formula & space group & functional & γ$_{surf}$ [J m-2] \\
\hline
monoclinic Rh-In compound Rh$_{2}$In$_{5}$(11$\bar{3}$) slab & #12 & r²SCAN+rVV10 & 1.1 \\
orthorhombic rubidium terbium silver telluride RbTb$_{2}$Ag$_{3}$Te$_{5}$(150) slab & #63 & r²SCAN+rVV10 & 0.5 \\